crystal  space group  theory  remark  result  experiment
sodium lead technetium chloride Na2PbTcCl8  P2/m  r2SCAN+rVV10  -  E_above_hull 79 meV/atom; E_coh 3.35 eV per atom; crystallographic density D_x 3.35 g/cm3; ΔH_f (incl. SOC) -1.443 eV per atom  -
silver magnesium fluoride Ag3Mg2F7  I4/mmm  r2SCAN  -  E_above_hull 28 meV/atom; E_coh 3.99 eV per atom; crystallographic density D_x 5.52 g/cm3  -
barium tin telluride BaSn2Te3  Pmc2_1  r2SCAN+rVV10  -  E_above_hull 55 meV/atom; E_coh 3.62 eV per atom; crystallographic density D_x 5.94 g/cm3; ΔH_f (incl. SOC) -0.828 eV per atom  -
strontium molybdenum oxide Sr3MoO6  P1  r2SCAN  -  E_above_hull 0.0 meV/atom; E_coh 5.68 eV per atom; crystallographic density D_x 5.31 g/cm3  -
TlNbH2Cl8  P-1  r2SCAN+rVV10  -  E_above_hull 14 meV/atom; E_coh 3.24 eV per atom; crystallographic density D_x 3.39 g/cm3; ΔH_f (incl. SOC) -1.202 eV per atom  -
AgPb2HCl6  P2_1/c  r2SCAN+rVV10  -  E_above_hull 43 meV/atom; E_coh 3.05 eV per atom; crystallographic density D_x 5.36 g/cm3; ΔH_f (incl. SOC) -1.031 eV per atom  -
magnesium cadmium phosphide MgCd2P2  P-3m1  r2SCAN  -  E_above_hull 59 meV/atom; E_coh 2.44 eV per atom; crystallographic density D_x 5.02 g/cm3  -
rubidium sodium scandium iodide RbNa2ScI6  R3  r2SCAN+rVV10  -  E_above_hull 51 meV/atom; E_coh 3.06 eV per atom; crystallographic density D_x 3.91 g/cm3; ΔH_f (incl. SOC) -1.446 eV per atom  -
C5H5AgClN3O3  P2_12_12  r2SCAN+rVV10  -  E_above_hull 459 meV/atom; E_coh 4.48 eV per atom; crystallographic density D_x 2.42 g/cm3  -
HfS3 (hafnium trisulfide)  P2_1/m  r2SCAN+rVV10  -  E_above_hull 0.0 meV/atom; E_coh 5.37 eV per atom; crystallographic density D_x 5.58 g/cm3; ΔH_f (incl. SOC) -1.389 eV per atom  density = 5.7 g/cm³
barium copper iridium oxide BaCuIrO5  C2/c  r2SCAN+U  -  E_above_hull 91 meV/atom; crystallographic density D_x 7.23 g/cm3; ΔH_f (incl. SOC) -1.431 eV per atom  -
Rb2TlTaO4  I-4  r2SCAN  -  E_above_hull 71 meV/atom; E_coh 5.02 eV per atom; crystallographic density D_x 5.80 g/cm3; ΔH_f (incl. SOC) -2.137 eV per atom  -
potassium gold sulfide K3AuS2  R-3c  r2SCAN+rVV10  -  E_above_hull 0.0 meV/atom; E_coh 3.23 eV per atom; crystallographic density D_x 3.40 g/cm3; ΔH_f (incl. SOC) -1.108 eV per atom  -
francium sodium chloride Fr2Na3Cl5  Immm  r2SCAN+rVV10  -  E_above_hull 63 meV/atom; crystallographic density D_x 3.66 g/cm3; ΔH_f (incl. SOC) -2.132 eV per atom  -
CsAuBr2Cl  I4/mmm  r2SCAN+rVV10  -  E_above_hull 0.0 meV/atom; E_coh 2.90 eV per atom; crystallographic density D_x 5.47 g/cm3; ΔH_f (incl. SOC) -1.124 eV per atom  -
CaMgSi  Pnma  r2SCAN  -  E_above_hull 0.0 meV/atom; E_coh 3.32 eV per atom; crystallographic density D_x 2.24 g/cm3  -
cesium copper mercury chloride Cs2CuHgCl6  I4/mmm  r2SCAN+U+rVV10  -  E_above_hull 0.0 meV/atom; crystallographic density D_x 4.41 g/cm3; ΔH_f (incl. SOC) -1.441 eV per atom  -
potassium silver neptunium telluride K2Ag2NpTe4  C2/m  r2SCAN+rVV10  -  E_above_hull 0.0 meV/atom; E_coh 3.50 eV per atom; crystallographic density D_x 6.11 g/cm3; ΔH_f (incl. SOC) -0.921 eV per atom  -
C8H6Cl4CuN4  P2_1/c  r2SCAN+rVV10  -  E_above_hull 276 meV/atom; E_coh 4.65 eV per atom; crystallographic density D_x 2.14 g/cm3  -
CsScInCl6  P312  r2SCAN+rVV10  -  E_above_hull 118 meV/atom; E_coh 3.74 eV per atom; crystallographic density D_x 2.75 g/cm3  -
VN3S2Cl2  P-1  r2SCAN+rVV10  -  E_above_hull 322 meV/atom; E_coh 3.91 eV per atom; crystallographic density D_x 2.61 g/cm3  -
scandium plutonium bromide ScPu2Br6  C2/m  r2SCAN+rVV10  -  E_above_hull 42 meV/atom; E_coh 4.05 eV per atom; crystallographic density D_x 6.19 g/cm3; ΔH_f (incl. SOC) -1.725 eV per atom  -
bismuth cadmium technetium oxide Bi2CdTcO6  R3  r2SCAN  -  E_above_hull 40 meV/atom; E_coh 4.26 eV per atom; crystallographic density D_x 8.59 g/cm3; ΔH_f (incl. SOC) -1.275 eV per atom  -
KPdAsS4  I4/mcm  r2SCAN+rVV10  -  E_above_hull 29 meV/atom; E_coh 3.53 eV per atom; crystallographic density D_x 3.09 g/cm3  -
silver uranium selenide Ag2USe3  P2_1/m  r2SCAN+rVV10  -  E_above_hull 33 meV/atom; E_coh 4.20 eV per atom; crystallographic density D_x 7.92 g/cm3; ΔH_f (incl. SOC) -0.790 eV per atom  -
FrAs4O6At  P6/mmm  r2SCAN+rVV10  -  E_above_hull 0.0 meV/atom; crystallographic density D_x 5.66 g/cm3; ΔH_f (incl. SOC) -1.365 eV per atom  -
C16H8F6  C2/c  r2SCAN+rVV10  -  E_above_hull 319 meV/atom; E_coh 5.29 eV per atom; crystallographic density D_x 1.71 g/cm3  -
CuRhF6  R-3  r2SCAN  -  E_above_hull 0.0 meV/atom; E_coh 3.61 eV per atom; crystallographic density D_x 5.09 g/cm3  -
Si3Cl8 (octachlorotrisilane)  F-43c  r2SCAN+rVV10  -  E_above_hull 23 meV/atom; E_coh 3.61 eV per atom; crystallographic density D_x 2.00 g/cm3  -
Tl2SmTbS4  P2/m  r2SCAN+rVV10  4f levels left out  E_above_hull 1 meV/atom; crystallographic density D_x 6.66 g/cm3; ΔH_f (incl. SOC) -1.684 eV per atom  -
potassium cerium bismuth sulfide K4CeBi3S8  R-3m  r2SCAN+rVV10  -  E_above_hull 1 meV/atom; E_coh 3.77 eV per atom; crystallographic density D_x 4.52 g/cm3  -
SrBiCuSe3  P21/m  r2SCAN+rVV10  -  E_above_hull 25 meV/atom; E_coh 3.78 eV per atom; crystallographic density D_x 6.34 g/cm3; ΔH_f (incl. SOC) -0.944 eV per atom  -